Calculated properties

CaYPdAu (space group F-43m, No. 216) | r²SCAN | energy above hull (E_hull): 70 meV/atom | cohesive energy: 4.25 eV/atom | DOS at the Fermi level: 0.55 per eV per atom | Sommerfeld constant without mass enhancement: 5.20 mJ/(mol K²) | volumetric mass density: 8.12 g/cm³ | formation energy E_f calculated with spin–orbit coupling (SOC): -0.826 eV/atom
Ga2TaNb2S6 (space group R32, No. 155) | r2SCAN+rVV10 | energy above hull (E_hull): 81 meV/atom | cohesive energy: 5.26 eV/atom | DOS at the Fermi level: 0.25 per eV per atom | Sommerfeld constant without mass enhancement: 6.4 mJ/(mol K²) | volumetric mass density: 5.13 g/cm³ | formation energy E_f calculated with spin–orbit coupling (SOC): -1.041 eV/atom
TlNi3O6 (space group C2/m, No. 12) | PBEsol+DMFT | Sommerfeld coefficient: 25.99 mJ/(mol K²)
Hf2MoSn (space group P4/mmm, No. 123) | r²SCAN | energy above hull (E_hull): 30 meV/atom | cohesive energy: 5.71 eV/atom | DOS at the Fermi level: 0.38 per eV per atom | Sommerfeld constant without mass enhancement: 3.64 mJ/(mol K²) | volumetric mass density: 12 g/cm³ | formation energy E_f calculated with spin–orbit coupling (SOC): -0.309 eV/atom
Ag2BeSiS4 (space group I-4, No. 82) | r²SCAN | vibrational entropy at 50 K: 36.8 J/(mol K) | vibrational entropy at 100 K: 86.4 J/(mol K) | vibrational entropy at 200 K: 168.8 J/(mol K) | vibrational entropy at 298 K: 232.8 J/(mol K) | vibrational entropy at 600 K: 360.0 J/(mol K) | vibrational entropy at 1000 K: 459.2 J/(mol K)
Ca3Ni3Al (space group Cmcm, No. 63) | r²SCAN | energy above hull (E_hull): 41 meV/atom | cohesive energy: 3.63 eV/atom | DOS at the Fermi level: 0.51 per eV per atom | Sommerfeld constant without mass enhancement: 8.33 mJ/(mol K²) | volumetric mass density: 3.82 g/cm³
CoNi7 (space group Fm-3m, No. 225), (001) plane strained biaxially by -1% | PBEsol+DMFT | Sommerfeld coefficient: 172.72 mJ/(mol K²)
Ni2VGe (space group P4/mmm, No. 123) | r²SCAN | energy above hull (E_hull): 103 meV/atom | cohesive energy: 4.69 eV/atom | DOS at the Fermi level: 0.53 per eV per atom | Sommerfeld constant without mass enhancement: 5.00 mJ/(mol K²) | volumetric mass density: 8.25 g/cm³
NiV3O8 (space group P1, No. 1) | r2SCAN+U | vibrational entropy at 100 K: 40 J/(mol K) | vibrational entropy at 200 K: 125 J/(mol K) | vibrational entropy at 298 K: 203 J/(mol K) | vibrational entropy at 600 K: 377 J/(mol K) | vibrational entropy at 1000 K: 521 J/(mol K)
Na8Cu5O10 (space group Cm, No. 8) | r²SCAN | heat capacity at constant volume (50 K): 83 J/(mol K) | heat capacity at constant volume (100 K): 223 J/(mol K) | heat capacity at constant volume (200 K): 396 J/(mol K) | heat capacity at constant volume (298 K): 474 J/(mol K) | heat capacity at constant volume (600 K): 545 J/(mol K) | heat capacity at constant volume (1000 K): 564 J/(mol K)
FeCo2Al4 (space group I4/mmm, No. 139) | r²SCAN | energy above hull (E_hull): 90 meV/atom | cohesive energy: 4.39 eV/atom | DOS at the Fermi level: 0.22 per eV per atom | Sommerfeld constant without mass enhancement: 3.57 mJ/(mol K²) | volumetric mass density: 5.12 g/cm³
Y6Te3Se2 (space group R-3m) | r2SCAN+rVV10 | energy above hull (E_hull): 75 meV/atom | cohesive energy: 5.11 eV/atom | DOS at the Fermi level: 0.42 per eV per atom | Sommerfeld constant without mass enhancement: 10.9 mJ/(mol K²) | volumetric mass density: 5.82 g/cm³ | formation energy E_f calculated with spin–orbit coupling (SOC): -1.557 eV/atom
Sr3Pd15Bi2 (space group P4/mmm) | r2SCAN, harmonic, at constant volume | r²SCAN-calculated harmonic lattice heat capacity C_v at 298 K: 488 J/(mol K)
W5O11(PO4)2 (space group P2_1/c, No. 14) | r2SCAN+U | energy above hull (E_hull): 0.0 meV/atom | DOS at the Fermi level: 0.06 per eV per atom | Sommerfeld constant without mass enhancement: 3.4 mJ/(mol K²) | volumetric mass density: 5.95 g/cm³ | electronic density of states N(E_F) with SO coupling: 0.06 per eV per atom
Bi2NiRhO8 (space group P2/m, No. 10) | r2SCAN+U | energy above hull (E_hull): 73 meV/atom | DOS at the Fermi level: 0.16 per eV per atom | Sommerfeld constant without mass enhancement: 4.4 mJ/(mol K²) | volumetric mass density: 8.12 g/cm³ | formation energy E_f calculated with spin–orbit coupling (SOC): -0.927 eV/atom
Ni6GeTe2 (space group I4mm, No. 107) | r²SCAN | energy above hull (E_hull): 50 meV/atom | cohesive energy: 4.21 eV/atom | DOS at the Fermi level: 0.56 per eV per atom | Sommerfeld constant without mass enhancement: 11.79 mJ/(mol K²) | volumetric mass density: 8.72 g/cm³ | formation energy E_f calculated with spin–orbit coupling (SOC): -0.166 eV/atom
TiWMoMn (space group F-43m, No. 216) | r²SCAN | cohesive energy: 5.43 eV/atom | DOS at the Fermi level: 0.53 per eV per atom | Sommerfeld constant without mass enhancement: 5.00 mJ/(mol K²) | volumetric mass density: 10.92 g/cm³ | formation energy E_f calculated with spin–orbit coupling (SOC): -0.041 eV/atom
NbW2Mo (space group Fm-3m) | r²SCAN | energy above hull (E_hull): 40 meV/atom | cohesive energy: 7.04 eV/atom | DOS at the Fermi level: 0.43 per eV per atom | Sommerfeld constant without mass enhancement: 4.04 mJ/(mol K²) | volumetric mass density: 14.22 g/cm³ | formation energy E_f calculated with spin–orbit coupling (SOC): -0.034 eV/atom
CaZrNi10 (space group Pmmm) | r²SCAN | energy above hull (E_hull): 15 meV/atom | cohesive energy: 4.70 eV/atom | DOS at the Fermi level: 0.75 per eV per atom | Sommerfeld constant without mass enhancement: 21.4 mJ/(mol K²) | volumetric mass density: 7.69 g/cm³
CdSe (space group P4_2/mnm, No. 136) | PBEsol | frequency of the lowest Γ-point optical mode (negative values denote imaginary frequencies): 12.44 cm^-1 | isotropically averaged linear thermal expansion coefficient (TEC) at 300 K: 2.296 ×10⁻⁶ K⁻¹ | macroscopic Grüneisen parameter at 300 K: 0.238 | heat capacity C_p at 300 K: 48.20 J/(mol K) | S(298.15 K): 87.78 J/(mol K); vs experiment: CdSe (P63mc): linear thermal expansion coefficient = 3.8 10⁻⁶/K (300 K), heat capacity = 49.58 J/(mol K) (single crystal, 300 K); CdSe (hexagonal, P63mc): standard entropy = 83.3 J/(mol K) (298 K)
Y5NiRh4 (space group P4/mmm, No. 123) | r²SCAN | energy above hull (E_hull): 14 meV/atom | cohesive energy: 5.46 eV/atom | DOS at the Fermi level: 0.49 per eV per atom | Sommerfeld constant without mass enhancement: 11.6 mJ/(mol K²) | volumetric mass density: 7.68 g/cm³
CaCo3CuB (space group P6/mmm, No. 191) | PBEsol+DMFT | Sommerfeld coefficient: 43.794 mJ/(mol K²)
NbV2S6 (space group Cm, No. 8) | PBEsol+DMFT | Sommerfeld coefficient: 34.056 mJ/(mol K²)
Ra2LuPoO6 (space group Fm-3m, No. 225) | r²SCAN | energy above hull (E_hull): 0.0 meV/atom | cohesive energy: 5.20 eV/atom | DOS at the Fermi level: 0.28 per eV per atom | Sommerfeld constant without mass enhancement: 6.7 mJ/(mol K²) | volumetric mass density: 9.42 g/cm³ | formation energy E_f calculated with spin–orbit coupling (SOC): -2.475 eV/atom
LaMgNiIn3 (space group Pmma, No. 51) | r²SCAN | energy above hull (E_hull): 0.0 meV/atom | cohesive energy: 3.39 eV/atom | DOS at the Fermi level: 0.27 per eV per atom | Sommerfeld constant without mass enhancement: 3.78 mJ/(mol K²) | volumetric mass density: 7.06 g/cm³
CoIr5 (space group Amm2, No. 38) | r²SCAN | energy above hull (E_hull): 56 meV/atom | cohesive energy: 6.67 eV/atom | DOS at the Fermi level: 0.98 per eV per atom | Sommerfeld constant without mass enhancement: 13.80 mJ/(mol K²) | volumetric mass density: 20.44 g/cm³ | formation energy E_f calculated with spin–orbit coupling (SOC): 0.052 eV/atom
Li2Sb (space group P-62c) | r²SCAN | energy above hull (E_hull): 0.0 meV/atom | cohesive energy: 2.57 eV/atom | DOS at the Fermi level: 0.16 per eV per atom | Sommerfeld constant without mass enhancement: 1.14 mJ/(mol K²) | volumetric mass density: 3.80 g/cm³ | formation energy E_f calculated with spin–orbit coupling (SOC): -0.665 eV/atom; vs experiment: density = 3.79 g/cm³ (Mg2Ga type, directly measured density)
Pd4Pt5 (space group I4/mmm, No. 139) | PBEsol+DMFT | Sommerfeld coefficient: 45.297 mJ/(mol K²)
KNaBa7Al12O24Te (space group R3m, No. 160) | r2SCAN, harmonic | upper-to-lower edge frequency ratio of the lowest phonon band gap (r2SCAN, 1 if no gap): 1.01 | ZPVE (r²SCAN): 72.2 meV/atom | lattice vibrational entropy (r2SCAN, T = 298 K): 1007 J/(mol K)
Cs3Sr2CeSe6 (space group C2/m) | r2SCAN+rVV10 | energy above hull (E_hull): 96 meV/atom | cohesive energy: 4.00 eV/atom | DOS at the Fermi level: 0.87 per eV per atom | Sommerfeld constant without mass enhancement: 24.5 mJ/(mol K²) | volumetric mass density: 4.62 g/cm³
CaIn4 (space group C2/m) | r²SCAN | cohesive energy: 2.68 eV/atom | DOS at the Fermi level: 0.27 per eV per atom | Sommerfeld constant without mass enhancement: 3.25 mJ/(mol K²) | volumetric mass density: 6.02 g/cm³
Li5Zn2Ni3In5O15 (space group Cm, No. 8) | harmonic phonons (r2SCAN, with PBEsol+U's Born charges) | lattice vibrational entropy (r2SCAN, T = 298 K): 615 J/(mol K) | r²SCAN-calculated harmonic lattice heat capacity C_v at 298 K: 606 J/(mol K) | r2SCAN frequency of the highest-lying Γ phonon before the LO-TO correction: 629 cm^-1 | r2SCAN imaginary soft-mode frequency (most negative value, 0 if none): 0 cm^-1 | softest optical mode frequency at the Γ point (r2SCAN, negative for an unstable mode): 55 cm^-1 | r²SCAN mean phonon frequency: 316 cm^-1